Computed values

Formula & Space group & System & Functional & Remark & Result \\
\hline
PbNaB$_5$O$_9$ & P2$_1$/c, #14 & Be$_{\mathrm{B}}$, at (0.33, 0.11, 0.73) on a 4e lattice site & r2SCAN with HSE06 band edges & - & unpaired electron count at charge +1 0.00; unpaired electron count at charge 0 1; unpaired electron count at charge -1 0.00 \\
MgZnO2 & R-3m & O vacancy & r2SCAN with HSE06 band edges & further charges may be stable & unpaired electron count at charge +2 0.00; unpaired electron count at charge +1 1; unpaired electron count at charge 0 0.00 \\
Pb$_2$B$_2$O$_5$ & P1, #1 & O$_{\mathrm{i}}$ & r2SCAN with HSE06 band edges & further charges may be stable & unpaired electron count at charge 0 0.00; unpaired electron count at charge -1 1; unpaired electron count at charge -2 0.00 \\
WSrBa$_2$O$_6$ & C2/m, #12 & N$_{\mathrm{O}}$, Wyckoff position 8j (0.04, 0.27, 0.32) & r2SCAN with HSE06 band edges & - & unpaired electron count at charge +3 0.00; unpaired electron count at charge +2 1; unpaired electron count at charge +1 0.00; unpaired electron count at charge -1 0.00 \\
NbAgRb$_2$S$_4$ & Fddd, #70 & V$_{\mathrm{Rb}}$ & r2SCAN+rVV10 with HSE06 band edges & further charges may be stable & unpaired electron count at charge 0 1; unpaired electron count at charge -1 0.00 \\
cubic BaSnO3 & Pm-3m & Sn vacancy & r2SCAN with HSE06 band edges & - & unpaired electron count at charge -4 0.00 \\
HgNa$_4$P$_2$ & R$\bar{3}$m, #166 & P$_{\mathrm{Hg}}$ & r2SCAN+rVV10 with HSE06 band edges & - & unpaired electron count at charge +1 0.00; unpaired electron count at charge 0 1; unpaired electron count at charge -1 0.00 \\
gahnite (Al$_2$ZnO$_4$) & - & Al$_{\mathrm{i}}$ & r2SCAN with HSE06 band edges & - & unpaired electron count at charge +3 0.00; unpaired electron count at charge +2 1; unpaired electron count at charge +1 0.00 \\
forsterite (Mg$_2$SiO$_4$) & Pnma, #62 & Al$_{\mathrm{Si}}$ & r2SCAN with HSE06 band edges & further charges may be stable & unpaired electron count at charge 0 1; unpaired electron count at charge -1 0.00 \\
Ag$_3$AsS$_4$ & Pmn2$_1$, #31 & P$_{\mathrm{S}}$, site 4b, x/a = 0.23, y/b = 0.66, z/c = 0.58 & r2SCAN with HSE06 band edges & further charges may be stable & unpaired electron count at charge 0 1; unpaired electron count at charge -1 0.00 \\
SrSi$_6$N$_8$ & Imm2, #44 & C$_{\mathrm{N}}$, Wyckoff position 4d (0, 0.32, 0.14) & r2SCAN with HSE06 band edges & - & unpaired electron count at charge +1 0.00; unpaired electron count at charge 0 1; unpaired electron count at charge -1 0.00 \\
Sr3Sc2O6 & I4/mmm & Sr on Sc's site & r2SCAN with HSE06 band edges & - & unpaired electron count at charge +1 0.00; unpaired electron count at charge 0 1; unpaired electron count at charge -1 0.00 \\